## In4Ga2TeSe5 in Cm
r2SCAN+D3(BJ) results
cell volume: 692.1 Å³
number of formula units Z: 2
volume per atom: 28.84 Å³

## SnSi5 in #156
revTPSS results
conventional cell volume: 133.9 Å³
number of atoms in the cell: 6